Simulation summary

With DFT (PBEsol), we obtain for a 11-µm-thick zinc-blende SiC drift layer with a doping concentration of 7×10¹⁵ cm⁻³ an energy above the parent binary compounds of 0.0 meV/atom.

With DFT (PBEsol), we obtain for 1.42 µm of AlGaAsP, doped to 1e15 cm⁻³ an energy above the parent binary compounds of 24.0 meV/atom.